DFT results

At the MACE-MPA-0 (machine-learned potential) level, LiNa₂SbO₄ [P6̄m2] shows a volume of the unit cell (8 atoms) of 107.3 Å³. At the r2SCAN level, In5Al2P5Sb2 [R3m] shows a unit cell volume (hexagonal axes) of 1120 Å³ and a number of formula units Z of 3.